Computed values

## SiSe (Cmc2_1, orthorhombic)
HSE06+D3 results
highest Γ-point phonon frequency without LO–TO splitting (HSE06): 559 cm^-1
absolute Raman efficiency of the dominant line above 50 cm⁻¹ at the HSE06 level: 4669.3 10⁻⁹ per cm and steradian
area of the most intense Raman band as a percentage of the total spectral area (HSE06): 45 %
total Raman scattering efficiency above 50 cm⁻¹ (HSE06, LO modes excluded): 10383.6 10⁻⁹ per cm and steradian
position of the strongest Raman peak (HSE06): 67 cm^-1